Within DFT-r2SCAN, PdTi₃N in Cmcm is found to have a states at the Fermi level of 0.69 per eV per atom.